With r2SCAN, we obtain for hexagonal holmium trihydroxide a strongest infrared line's intensity of 1320 km/mol, a total infrared intensity of 3008 km/mol and a highest polar longitudinal frequency of 3803 cm-1.